Simulation summary

InAlO3 [C2/m] was studied in AM05, where its unit-cell volume (Z = 4) equals 240.2 Å³. Ge2C [I4_1/amd] was studied in DFT (PBEsol), where its unit-cell volume equals 181.5 Å³ and its number of formula units Z equals 4. LiAl3B8 [P6/mmm] was studied in r2SCAN meta-GGA, where its unit-cell volume (12 atoms) equals 100.1 Å³ and its volume per atom equals 8.340 Å³. Within r²SCAN+rVV10, LiPbF3 [Cmcm] is found to have a unit-cell volume (Z = 4) of 252.6 Å³.